{"formula": "SiNH", "sg": "Pmn21", "xc": "r2SCAN", "ΔEf [eV/atom]": -0.7}
{"formula": "Sr7V2O6(PO4)2P2", "sg": "P-3m1", "xc": "r²SCAN+U", "ΔEf [eV/atom]": -2.8}